Computed values

r²SCAN predicts that NbCuAl intermetallic (#194) has a density of states within about 0.2 eV of the Fermi level of 0.365 states/eV per atom, a Drude plasma energy (mean over directions) of 3.126 eV, a Drude plasma energy (in the basal plane) of 1.922 eV, a Drude plasma energy (along c) of 4.683 eV, a resistivity times mean free path, ρλ (mean over directions) of 21.04 10⁻¹⁶ Ω m² and a resistivity times mean free path, ρλ (in the basal plane) of 53.10 10⁻¹⁶ Ω m².
r²SCAN predicts that L12 Ni3Ge (#221) (remark: doubtful: the average over energy may be far from the value at the Fermi level itself, and can even change the other way) has a density of states within about 0.2 eV of the Fermi level of 0.582 states/eV per atom.